First-principles data

Crystal	Space group	Theory	Result
LiNiB	P21/c	r2SCAN	cell volume (12 atoms) 125.6 Å³
rhombohedral NbTiC2	R-3m	LDA	cell volume (hexagonal axes) 124.2 Å³; number of atoms in the cell 12
TiVB2	P4/mmm	r2SCAN	cell volume (Z = 1) 42.33 Å³
Rb5InC2O6F2	Pm	HSE06	cell volume 314.1 Å³; number of atoms in the cell 16; volume per atom 19.63 Å³
Mn2Fe3Pd2Ni3	P4/mmm	PBEsol	cell volume 121.3 Å³; number of formula units Z 1; volume per atom 12.13 Å³
Mo2SSe3	Pmn21	PET-MAD-S 1.6+D3(BJ) (machine-learned potential)	cell volume 240.9 Å³; number of formula units Z 2; volume per atom 20.07 Å³
rock-salt PbTe	Fm-3m	r2SCAN	cell volume 278.9 Å³; number of formula units Z 4
tetragonal Y4InSe3	I4/mmm	r2SCAN+rVV10	cell volume 404.0 Å³; number of atoms in the cell 16
trigonal Ti6Bi2N	P-3m1	r2SCAN	cell volume 150.7 Å³; number of atoms in the cell 9
tetragonal TaCr2	I41/amd	r2SCAN	cell volume (12 atoms) 163.8 Å³
trigonal Ga3Al3P4As2	P3m1	PET-OMAD-S (machine-learned potential)	cell volume 253.2 Å³; number of atoms in the cell 12
monoclinic CaAsN	P21/m	SCAN+rVV10	cell volume (6 atoms) 109.3 Å³
orthorhombic Sn2SbSe4	Fdd2	PBEsol	cell volume 1557 Å³; number of formula units Z 8; volume per atom 27.81 Å³
Ta2AlC MAX phase	P63/mmc	N12	cell volume (Z = 2) 112.0 Å³; volume per atom 14.00 Å³
tetragonal Nb3Re4Al2	I4/mmm	r2SCAN	cell volume (Z = 2) 280.6 Å³
monoclinic NaErCl4	P2/c	MACE-MPA-0 (machine-learned potential)	cell volume 341.3 Å³; number of formula units Z 2
tetragonal In4AlAsSb4	I-4m2	MS-B86bl	cell volume 662.3 Å³; number of atoms in the cell 20
tetragonal LaPtSi3	I4mm	rev-vdW-DF2	cell volume 185.9 Å³; number of atoms in the cell 10
orthorhombic As	Pmmn	r2SCAN	cell volume 326.2 Å³; number of atoms in the cell 12
GeBiSb3Te7	P3m1	LDA	cell volume (Z = 1) 363.8 Å³
triclinic Ni2WAl	P-1	r2SCAN	cell volume (Z = 20) 1005 Å³
permingeatite (Cu3SbSe4)	-	PBE	cell volume 374.2 Å³; number of atoms in the cell 16
rhombohedral CsRbSn2Br6	R32	LDA	cell volume (hexagonal axes) 1059 Å³; number of atoms in the cell 30
rhombohedral SrAl2TiO6	R32	r2SCAN	cell volume (hexagonal axes, Z = 3) 302.1 Å³; volume per atom 10.07 Å³
rhombohedral Cu2SnBi6	R-3m	r2SCAN+rVV10	cell volume (hexagonal axes, 27 atoms) 809.7 Å³
monoclinic Sc4O3S3	P2/m	SevenNet-0 (machine-learned potential)	cell volume 157.9 Å³; number of formula units Z 1
BaMgAg	Pnma	PBE	cell volume (Z = 4) 375.0 Å³
monoclinic Ag3PS4	Cm	r2SCAN	cell volume 343.4 Å³; number of atoms in the cell 16; volume per atom 21.46 Å³
CoRh2Ni3Al6	Pmm2	AM05	cell volume (12 atoms) 146.5 Å³; volume per atom 12.21 Å³
triclinic CuCo(CO3)2	P-1	r2SCAN	cell volume (Z = 1) 93.20 Å³
orthorhombic MgCrO4	Cmcm	r2SCAN	cell volume 289.2 Å³; number of formula units Z 4
rhombohedral Hf5Si	R32	vdW-DF2	cell volume (hexagonal axes, Z = 3) 390.2 Å³